Computed values

Crystal & Symmetry & Method & Remark & Result \\
\hline
CeK$_{2}$CsI$_{8}$ & P2/m & r²SCAN+rVV10 & - & unit cell volume 510.4 Å³; number of atoms in the cell 12 \\
CuCoS2 & P21/m & PET-OMat-S+D3(BJ) (machine-learned potential) & - & cell volume V (Z = 2) 124.1 Å³; volume per atom 15.52 Å³ \\
Ta$_{2}$RuO$_{7}$ & P2$_{1}$/c & r²SCAN+rVV10 & - & volume of the conventional unit cell (Z = 8) 908.8 Å³ \\
ε-diiron trioxide & - & r²SCAN+U & - & unit cell volume 427.2 Å³; number of atoms in the cell 40 \\
SbGa$_{3}$N$_{2}$As$_{2}$ & P3m1 & PET-MAD-S 1.6 (machine-learned potential) & doubtful: this method may have relaxed the cell to another structure than the given one & cell volume V 145.6 Å³; number of atoms in the cell 8 \\
Fe3Al2Si4 & Cmcm & rev-vdW-DF2 & - & cell volume V (Z = 4) 446.0 Å³; volume per atom 12.39 Å³ \\
mercury(II) telluride (HgTe) & F$\bar{4}$3m & r²SCAN+D3(BJ)-ATM & - & conventional cell volume (8 atoms) 280.0 Å³ \\
SbBN2 & Cmm2 & rev-vdW-DF2 & - & volume of the conventional unit cell (8 atoms) 101.5 Å³ \\
Zr$_{2}$N$_{2}$AtI & C2/c & PET-MAD-S 1.6+D3(BJ) (machine-learned potential) & - & unit cell volume 593.6 Å³; number of formula units Z 4; volume per atom 24.73 Å³ \\
Ti$_{2}$WMoS$_{8}$ & Imm2, no. 44 & r²SCAN+D3(BJ) & - & conventional cell volume 443.5 Å³; number of formula units Z 2 \\
AgLiNa$_{2}$Te$_{2}$ & Ibam & r²SCAN+rVV10 & - & conventional cell volume 690.7 Å³; number of formula units Z 4 \\
Al$_{7}$Pd$_{5}$ & I4mm & PBEsol & - & volume of the conventional unit cell (Z = 2) 393.5 Å³ \\
dibismuth tritelluride (Bi$_{2}$Te$_{3}$) & C2/c & PET-OMAD-S (machine-learned potential) & - & conventional cell volume 655.0 Å³; number of formula units Z 4 \\
TiZrGe$_{2}$O$_{8}$ & Immm & r2SCAN & - & unit cell volume 252.2 Å³; number of formula units Z 2 \\
AuAgInSn3 & Pmm2 & r2SCAN & - & unit cell volume 149.6 Å³; number of atoms in the cell 6; volume per atom 24.94 Å³ \\
Zn$_{2}$SnRb$_{2}$Te$_{4}$ & C2/m & PBEsol & - & unit cell volume (18 atoms) 595.0 Å³; volume per atom 33.06 Å³ \\